compound  space group  theory  density of states within about 0.2 eV of the Fermi energy [states/eV per atom]
orthorhombic WMoSe$_6$  Amm2  RPBE  0.537
trigonal AuAg$_2$Sb  P3m1  DFT (LDA)  0.308